Simulation summary

r2SCAN with HSE06 band edges run on 10H-SiC [P3m1], nitrogen atom occupying a carbon lattice site, site 1a at 0 0 0.68, in the growth that favours it most finished: formation energy E_f of the defect with charge +1 for a Fermi level at the top of the valence band = -1.27 eV, formation energy E_f of the defect with charge 0 for a Fermi level at the top of the valence band = 1.57 eV
r2SCAN with HSE06 band edges run on rhombohedral Al6C3N2 [R-3m], carbon self-interstitial, in the growth that favours it most (remark: further charges may be stable) finished: formation energy E_f of the defect with charge -2 for a Fermi level at the top of the valence band = 3.39 eV
r2SCAN+rVV10 with HSE06 band edges run on tetragonal Cd4Te2SeS [I-42m], samarium atom occupying a cadmium lattice site, in the growth that favours it most finished: formation energy E_f of the defect with charge +1 for a Fermi level at the top of the valence band = 0.52 eV, formation energy E_f of the defect with charge 0 for a Fermi level at the top of the valence band = 1.88 eV
r2SCAN with HSE06 band edges run on trigonal Cu2ScInO4 [P-3m1], copper-on-scandium antisite, in the growth that favours it most finished: formation energy E_f of the defect with charge -1 for a Fermi level at the top of the valence band = 2.07 eV, formation energy E_f of the defect with charge -2 for a Fermi level at the top of the valence band = 4.41 eV
r2SCAN with HSE06 band edges run on trigonal AgScSe2 [P-3m1], nitrogen atom occupying a selenium lattice site, in the growth that favours it most finished: formation energy E_f of the defect with charge 0 for a Fermi level at the top of the valence band = 2.54 eV, formation energy E_f of the defect with charge -1 for a Fermi level at the top of the valence band = 2.55 eV
r2SCAN with HSE06 band edges run on monoclinic Na2Ga2GeO6 [C2/m], vacancy on the sodium sublattice, in the growth that favours it most (remark: further charges may be stable) finished: formation energy E_f of the defect with charge +1 for a Fermi level at the top of the valence band = 2.28 eV, formation energy E_f of the defect with charge 0 for a Fermi level at the top of the valence band = 1.85 eV, formation energy E_f of the defect with charge -1 for a Fermi level at the top of the valence band = 3.12 eV
r2SCAN with HSE06 band edges run on rhombohedral RbTmO2 [R-3m], hydrogen interstitial, in the growth that favours it most finished: formation energy E_f of the defect with charge +1 for a Fermi level at the top of the valence band = -1.39 eV, formation energy E_f of the defect with charge -1 for a Fermi level at the top of the valence band = 5.85 eV
r2SCAN with HSE06 band edges run on chalcopyrite GaAlN2, gallium-on-aluminum antisite, in the growth that favours it most finished: formation energy E_f of the defect with charge 0 for a Fermi level at the top of the valence band = 0.06 eV
r2SCAN with HSE06 band edges run on monoclinic Cu2CdSiSe2S2 [C2], sulfur-on-selenium antisite, in the growth that favours it most finished: formation energy E_f of the defect with charge 0 for a Fermi level at the top of the valence band = 0.06 eV
r2SCAN+rVV10 with HSE06 band edges run on CdZn3Se4 [P-4m2], Al on Zn's site, site 2f at 0.5 0.5 0.26, in the growth that favours it most finished: formation energy E_f of the defect with charge +1 for a Fermi level at the top of the valence band = -1.34 eV, formation energy E_f of the defect with charge 0 for a Fermi level at the top of the valence band = 0.75 eV
r2SCAN with HSE06 band edges run on NdBi2O4I [P4/mmm], Nd vacancy, in the growth that favours it most finished: formation energy E_f of the defect with charge +2 for a Fermi level at the top of the valence band = 6.07 eV, formation energy E_f of the defect with charge +1 for a Fermi level at the top of the valence band = 6.21 eV, formation energy E_f of the defect with charge -2 for a Fermi level at the top of the valence band = 7.37 eV, formation energy E_f of the defect with charge -3 for a Fermi level at the top of the valence band = 7.95 eV
r2SCAN+rVV10 with HSE06 band edges run on orthorhombic CH10AlFN2O6P2 [Cmcm], vacancy on the hydrogen sublattice, site 8f at 0 0.52 0.63, in equilibrium with the phases into which the crystal would decompose finished: formation energy E_f of the defect with charge +1 for a Fermi level at the top of the valence band = 0.32 eV, formation energy E_f of the defect with charge 0 for a Fermi level at the top of the valence band = 1.57 eV, formation energy E_f of the defect with charge -1 for a Fermi level at the top of the valence band = 5.61 eV
r2SCAN with HSE06 band edges run on rhombohedral GaAl3O6 [R-3], cobalt atom occupying a gallium lattice site, in the growth that favours it most finished: formation energy E_f of the defect with charge +3 for a Fermi level at the top of the valence band = -1.88 eV, formation energy E_f of the defect with charge +2 for a Fermi level at the top of the valence band = -1.85 eV, formation energy E_f of the defect with charge +1 for a Fermi level at the top of the valence band = -1.38 eV, formation energy E_f of the defect with charge 0 for a Fermi level at the top of the valence band = 0.19 eV, formation energy E_f of the defect with charge -1 for a Fermi level at the top of the valence band = 3.92 eV, formation energy E_f of the defect with charge -2 for a Fermi level at the top of the valence band = 10.43 eV
r2SCAN with HSE06 band edges run on orthorhombic Pb3ZrTi2O9 [Pmm2], vacancy on the zirconium sublattice, in the growth that favours it most (remark: further charges may be stable) finished: formation energy E_f of the defect with charge 0 for a Fermi level at the top of the valence band = 4.72 eV, formation energy E_f of the defect with charge -1 for a Fermi level at the top of the valence band = 5.49 eV, formation energy E_f of the defect with charge -2 for a Fermi level at the top of the valence band = 5.87 eV, formation energy E_f of the defect with charge -4 for a Fermi level at the top of the valence band = 7.08 eV
r2SCAN with HSE06 band edges run on orthorhombic MgHf2O5 [Cmcm], vacancy on the oxygen sublattice, site 8f at 0 0.05 0.11, in the growth that favours it most (remark: further charges may be stable) finished: formation energy E_f of the defect with charge +2 for a Fermi level at the top of the valence band = -6.60 eV, formation energy E_f of the defect with charge +1 for a Fermi level at the top of the valence band = -3.04 eV, formation energy E_f of the defect with charge 0 for a Fermi level at the top of the valence band = 1.29 eV, formation energy E_f of the defect with charge -1 for a Fermi level at the top of the valence band = 7.12 eV, formation energy E_f of the defect with charge -2 for a Fermi level at the top of the valence band = 13.18 eV
r2SCAN+rVV10 with HSE06 band edges run on CdZnSe2 [Cm], Zn on Cd's site, site 2a at 0 0 0, in the growth that favours it most finished: formation energy E_f of the defect with charge 0 for a Fermi level at the top of the valence band = 0.02 eV
r2SCAN with HSE06 band edges run on MgSnN2 [Pna21], interstitial N, in equilibrium with the phases into which the crystal would decompose (remark: further charges may be stable) finished: formation energy E_f of the defect with charge +3 for a Fermi level at the top of the valence band = 1.39 eV, formation energy E_f of the defect with charge +2 for a Fermi level at the top of the valence band = 1.43 eV, formation energy E_f of the defect with charge +1 for a Fermi level at the top of the valence band = 2.04 eV, formation energy E_f of the defect with charge 0 for a Fermi level at the top of the valence band = 3.68 eV, formation energy E_f of the defect with charge -1 for a Fermi level at the top of the valence band = 6.27 eV
r2SCAN with HSE06 band edges run on triclinic Hf2ON2 [P1], oxygen self-interstitial, in the growth that favours it most (remark: further charges may be stable) finished: formation energy E_f of the defect with charge -2 for a Fermi level at the top of the valence band = 5.46 eV
r2SCAN+rVV10 with HSE06 band edges run on tetragonal InAlSb2 [I-42d], vacancy on the antimony sublattice, in the growth that favours it most (remark: further charges may be stable) finished: formation energy E_f of the defect with charge -3 for a Fermi level at the top of the valence band = 5.29 eV
r2SCAN with HSE06 band edges run on rhombohedral MgHgO2 [R-3m], lithium atom occupying a mercury lattice site, in equilibrium with the phases into which the crystal would decompose (remark: further charges may be stable) finished: formation energy E_f of the defect with charge +1 for a Fermi level at the top of the valence band = 3.23 eV, formation energy E_f of the defect with charge 0 for a Fermi level at the top of the valence band = 2.69 eV, formation energy E_f of the defect with charge -1 for a Fermi level at the top of the valence band = 3.85 eV
r2SCAN+rVV10 with HSE06 band edges run on GeP2 [Pbam], C on P's site, site 4h at 0.05 0.9 0.5, in the growth that favours it most finished: formation energy E_f of the defect with charge +1 for a Fermi level at the top of the valence band = 3.10 eV, formation energy E_f of the defect with charge 0 for a Fermi level at the top of the valence band = 2.44 eV, formation energy E_f of the defect with charge -1 for a Fermi level at the top of the valence band = 3.17 eV
r2SCAN with HSE06 band edges run on Ruddlesden–Popper Ba3Zr2O7, nitrogen atom occupying an oxygen lattice site, site 8g at 0 0.5 0.1, in the growth that favours it most finished: formation energy E_f of the defect with charge +3 for a Fermi level at the top of the valence band = -2.56 eV, formation energy E_f of the defect with charge +2 for a Fermi level at the top of the valence band = -1.34 eV, formation energy E_f of the defect with charge 0 for a Fermi level at the top of the valence band = 1.86 eV, formation energy E_f of the defect with charge -1 for a Fermi level at the top of the valence band = 3.81 eV
r2SCAN with HSE06 band edges run on ceria (CeO2) [Fm-3m], nitrogen atom occupying an oxygen lattice site, in the growth that favours it most finished: formation energy E_f of the defect with charge +3 for a Fermi level at the top of the valence band = -2.29 eV, formation energy E_f of the defect with charge +2 for a Fermi level at the top of the valence band = -1.03 eV, formation energy E_f of the defect with charge 0 for a Fermi level at the top of the valence band = 3.11 eV, formation energy E_f of the defect with charge -1 for a Fermi level at the top of the valence band = 4.56 eV
r2SCAN with HSE06 band edges run on B-Ta2O5, phosphorus atom occupying an oxygen lattice site, site 8f at 0.11 0.45 0.97, in the growth that favours it most (remark: further charges may be stable) finished: formation energy E_f of the defect with charge +3 for a Fermi level at the top of the valence band = -6.84 eV, formation energy E_f of the defect with charge +2 for a Fermi level at the top of the valence band = -2.97 eV, formation energy E_f of the defect with charge -1 for a Fermi level at the top of the valence band = 7.66 eV
r2SCAN with HSE06 band edges run on LiNbO3-type MgTiO3 [R3c], vacancy on the titanium sublattice, in the growth that favours it most (remark: further charges may be stable) finished: formation energy E_f of the defect with charge +4 for a Fermi level at the top of the valence band = 1.15 eV, formation energy E_f of the defect with charge +3 for a Fermi level at the top of the valence band = 2.04 eV, formation energy E_f of the defect with charge +2 for a Fermi level at the top of the valence band = 3.13 eV, formation energy E_f of the defect with charge +1 for a Fermi level at the top of the valence band = 4.18 eV, formation energy E_f of the defect with charge 0 for a Fermi level at the top of the valence band = 6.05 eV, formation energy E_f of the defect with charge -1 for a Fermi level at the top of the valence band = 8.63 eV
r2SCAN with HSE06 band edges run on orthorhombic RhSbS3 [Pnma], hydrogen interstitial, in the growth that favours it most finished: formation energy E_f of the defect with charge +1 for a Fermi level at the top of the valence band = 0.47 eV, formation energy E_f of the defect with charge -1 for a Fermi level at the top of the valence band = 2.62 eV
r2SCAN+rVV10 with HSE06 band edges run on CuP2Se [Pbca], interstitial H, in the growth that favours it most finished: formation energy E_f of the defect with charge +1 for a Fermi level at the top of the valence band = 0.90 eV, formation energy E_f of the defect with charge 0 for a Fermi level at the top of the valence band = 1.86 eV, formation energy E_f of the defect with charge -1 for a Fermi level at the top of the valence band = 2.31 eV
r2SCAN+rVV10 with HSE06 band edges run on α-V2O5, hydrogen interstitial, in the growth that favours it most finished: formation energy E_f of the defect with charge +1 for a Fermi level at the top of the valence band = -2.25 eV, formation energy E_f of the defect with charge 0 for a Fermi level at the top of the valence band = 0.21 eV
r2SCAN with HSE06 band edges run on LaHPo [P-6m2], Ti on La's site, in the growth that favours it most finished: formation energy E_f of the defect with charge +1 for a Fermi level at the top of the valence band = 1.16 eV, formation energy E_f of the defect with charge 0 for a Fermi level at the top of the valence band = 2.57 eV, formation energy E_f of the defect with charge -1 for a Fermi level at the top of the valence band = 4.32 eV, formation energy E_f of the defect with charge -2 for a Fermi level at the top of the valence band = 6.90 eV
r2SCAN+rVV10 with HSE06 band edges run on Ge2P2S6 [Pc], P vacancy, site 2a at 0.83 0.14 0.23, in the growth that favours it most (remark: further charges may be stable) finished: formation energy E_f of the defect with charge +3 for a Fermi level at the top of the valence band = 0.43 eV, formation energy E_f of the defect with charge +2 for a Fermi level at the top of the valence band = 1.24 eV, formation energy E_f of the defect with charge +1 for a Fermi level at the top of the valence band = 1.00 eV, formation energy E_f of the defect with charge 0 for a Fermi level at the top of the valence band = 2.39 eV, formation energy E_f of the defect with charge -1 for a Fermi level at the top of the valence band = 3.09 eV, formation energy E_f of the defect with charge -2 for a Fermi level at the top of the valence band = 5.37 eV
r2SCAN+rVV10 with HSE06 band edges run on orthorhombic Sc2Te3 [Fddd], vacancy on the tellurium sublattice, site 32h at 0.12 0.37 0.54, in the growth that favours it most (remark: further charges may be stable) finished: formation energy E_f of the defect with charge +2 for a Fermi level at the top of the valence band = 1.20 eV, formation energy E_f of the defect with charge +1 for a Fermi level at the top of the valence band = 1.76 eV, formation energy E_f of the defect with charge 0 for a Fermi level at the top of the valence band = 2.35 eV
r2SCAN with HSE06 band edges run on monoclinic BaTe4O9 [C2/c], fluorine atom occupying an oxygen lattice site, site 8f at 0.01 0.5 0.06, in the growth that favours it most (remark: further charges may be stable) finished: formation energy E_f of the defect with charge +1 for a Fermi level at the top of the valence band = -1.18 eV, formation energy E_f of the defect with charge 0 for a Fermi level at the top of the valence band = 1.80 eV, formation energy E_f of the defect with charge -1 for a Fermi level at the top of the valence band = 4.16 eV